Computed values

r²SCAN predicts that AgMgF3 (space group Pnma) has a conventional cell volume (20 atoms) of 238.0 Å³.
MACE-MPA-0 (machine-learned potential) predicts that FeNi5 (space group Cmmm) has a conventional cell volume of 133.0 Å³, a number of atoms in the cell of 12 and a volume per atom of 11.08 Å³.